Calculated properties

Q: What does r²SCAN+rVV10 give for Rb$_{2}$Pt$_{3}$S$_{4}$ [Fmmm] (evaluated at temperature T = 600 K)?
A: The intragranular κ$_{lat}$ along the a axis (grain size 100 nm) is 1.6 W m-1 K-1, the intragranular κ$_{lat}$ along the b axis (grain size 100 nm) is 1.3 W m-1 K-1 and the lattice contribution to the thermal conductivity along c within one grain of size 100 nm is 0.27 W m-1 K-1.

Q: What does hybrid DFT (HSE06) give for Ag2ZnPbSe4 [I-4]?
A: The volume per atom is 27.4 A^3/atom.

Task: estimate the r²SCAN+rVV10 result for the (0001) surface of InPb2Bi [P-6m2].
Answer: surface energy γ 0.43 J/m2

Q: What does r²SCAN+rVV10 give for CaMnBi$_{2}$ [P4/nmm]?
A: The net magnetic moment μ is 0.00 μB/atom.